Computed values

[r²SCAN] rhombohedral RhAuF6 in R-3, #148, at 300 K: phonon thermal conductivity = 6.1 W m-1 K-1, isotopically pure lattice thermal conductivity = 6.1 W m-1 K-1, lattice thermal conductivity at a grain size of 100 nm = 4.7 W m-1 K-1, thermal diffusivity due to phonons = 2.3 mm²/s, heat capacity at constant volume (C_v) = 2.69 MJ/(m³ K), heat-capacity-weighted anharmonic phonon linewidth as a percentage of frequency = 3.8
[r2SCAN+rVV10] P3121 GeO2(01-11) on Ia-3 In2O3(100), fit 2: shortest distance across the interface = 1.70 Å
[r²SCAN] orthorhombic Ga4Sr3 in Immm, #71: lowest ω_opt(Γ) (< 0 if imaginary) = 60.23 cm^-1
[r²SCAN] amorphous Ni80Ta9P6Al5 (remark: a learned potential made the glass; some cells are partly ordered): ρ = 9.69 g/cc
[r²SCAN] Ag4ZnGa2 in Immm: ε_2^inter(0.5 eV) = 103, ε_2^inter(0.75 eV) = 68, ε_2^inter(1 eV) = 61, ε_2^inter(1.25 eV) = 38, ε_2^inter(1.5 eV) = 25, ε_2^inter(2 eV) = 15
[HSE06] As_Ge at the GeO2/Ge(111) heterointerface, 1.79×10¹⁴ per cm² (remark: a nearly equal site gives another shift; energies inside the oxide are probably several eV too high; an idealized interface; this method failed its lab check): site energy w.r.t. the main interface site (substitutional, bulk-like Ge) = 0.08 eV, ΔE (substituting for Ge in Ge atomic layer 2, relative to the main interface site) = 0.00 eV, E(X_O, interface) − E(X, main interface site) = -0.02 eV, energy change on moving the impurity from the main interface site to the Ge site in the bulk of GeO2 = 2.18 eV
[r²SCAN] NaBO2 in R-3c: mass density = 2.55 g/cc, decomposition energy (negative if stable) = -27 meV/atom, cohesive energy (E_coh) = 5.67 eV/atom [experimental value: density = 2.46 g/cm³ (298 K)]
[HSE06] trigonal CV2 in P-3m1, #164, -2.4% uniaxial strain along [11-20] (remark: without LO-TO splitting): highest Γ-point phonon frequency = 741 cm^-1